Computed values

PET-OMat-S (machine-learned potential) predicts that NiPtAl6 (No. 187) has a volume of the unit cell (8 atoms) of 124.7 Å³.